cubic ordered GaSb<sub>0.125</sub>As<sub>0.875</sub> (space group F-43m)
functional: Boltzmann equation in r2SCAN
r2SCAN Boltzmann-transport lattice thermal conductivity anisotropy (highest/lowest direction) at 300 K: 1.00
minimum principal component of κ<sub>ph</sub>(300 K) from the BTE at the r²SCAN level: 28.13 W/(m·K)
mean relative phonon linewidth at 300 K (BTE, r2SCAN): 0.49 %
mean phonon thermal conductivity at 300 K calculated with the r2SCAN functional: 28.1 W/(m·K)

orthorhombic HfSbTe (space group Immm)
functional: Boltzmann equation in r2SCAN
remark: without scattering by electrons; metallic, and in good metals electrons carry most of the heat; the lattice part leaves out scattering by electrons, so may be too high
r2SCAN Boltzmann-transport lattice thermal conductivity anisotropy (highest/lowest direction) at 300 K: 1.56
minimum principal component of κ<sub>ph</sub>(300 K) from the BTE at the r²SCAN level: 8.24 W/(m·K)
orientation-averaged phonon thermal conductivity at 300 K from r²SCAN Boltzmann transport calculations: 9.96 W/(m·K)

tetragonal ordered Mg<sub>0.25</sub>Cd<sub>0.5</sub>Zn<sub>0.25</sub>Te (space group I-4)
functional: Boltzmann equation in r2SCAN+rVV10
r2SCAN Boltzmann-transport lattice thermal conductivity anisotropy (highest/lowest direction) at 300 K: 1.08
minimum principal component of κ<sub>ph</sub>(300 K) from the BTE at the r²SCAN level: 4.38 W/(m·K)
average frequency-normalised phonon broadening at 300 K from r2SCAN including dispersion interactions: 1.5 %
orientation-averaged phonon thermal conductivity at 300 K from r²SCAN Boltzmann transport calculations: 4.61 W/(m·K)